Rb5NpO6 (C2/m) was studied in r2SCAN, where its dNN(Np–O) equals 2.03 Å and its dNN(Rb–O) equals 2.78 Å. Li3UV2S6 (C2/m) was studied in r2SCAN, where its dNN(V–S) equals 2.51 Å, its dNN(Li–S) equals 2.55 Å and its dNN(U–S) equals 2.65 Å. Sr2RhPtAl4 (Amm2) was studied in r2SCAN, where its dNN(Rh–Al) equals 2.53 Å, its dNN(Pt–Al) equals 2.56 Å, its dNN(Sr–Rh) equals 3.03 Å and its dNN(Sr–Pt) equals 3.07 Å. orthorhombic TaI₂Cl₂ (Immm, no. 71) was studied in r2SCAN+rVV10, where its dNN(Ta–Cl) equals 2.32 Å and its dNN(Ta–I) equals 2.75 Å. tetragonal InGa₂Se₄ (P4̄2m, no. 111) was studied in r2SCAN+rVV10, where its dNN(Ga–Se) equals 2.47 Å and its dNN(In–Se) equals 2.65 Å. monoclinic SrFeO₃ (C2/m, no. 12) was studied in r2SCAN+U, where its shortest O–O bond length equals 1.48 Å, its dNN(Fe–O) equals 1.84 Å and its dNN(Sr–O) equals 2.46 Å. Within r2SCAN+U, CaNi2O4 (C2/c) is found to have a dNN(Ni–O) of 1.84 Å and a dNN(Ca–O) of 2.19 Å. orthorhombic K₂Cu₂Cl₅ (Ima2, no. 46) was studied in r2SCAN+rVV10, where its dNN(Cu–Cl) equals 2.26 Å and its dNN(K–Cl) equals 3.00 Å.